Calculated properties

| crystal | space group | case | theory | result |
|---|---|---|---|---|
| Gd2CuSi3 | Fmmm | - | r2SCAN meta-GGA | volume 19.1 Å^3/atom |
| Bi2SnSe5 | P1 | - | rVV10 | lowest optical phonon frequency at Γ (imaginary shown as negative) 31.14 cm⁻¹ |
| Ag1 Ba1 Sb1 Se3 | C2/c, #15 | - | HSE06 hybrid DFT | calculated band gap 1.73 eV |
| Fe1 Ni1 Te3 | P-6c2, #188 | - | r2SCAN+SOC | magnetic anisotropy constant K 0.88 MJ/m³; MCA energy 0.61 meV per magnetic atom |
| PtS (platinum monosulfide) | F-43m, #216 | - | M06-SX | near-Fermi-level density of states (DOS, window half-width ≈ 0.2 eV) 0.630 states/eV per atom; average electron speed at the Fermi level 8.753 10⁵ m/s |
| Hf1 Sn2 | Cmcm, #63 | -0.75% biaxial strain parallel to (001) | MACE-MPA-0 (machine-learned potential) | lowest optical phonon frequency at Γ (imaginary shown as negative) 64.75 cm⁻¹ |
| Co2 Ge4 La1 Y1 | Amm2, #38 | - | r2SCAN meta-GGA | magnetic moment per atom 0.00 μB/atom |
| Ca2 O6 Ru1 Zn1 | I4/m, #87 | - | PBEsol+SOC | magnetic moment per atom 0.20 μB/atom |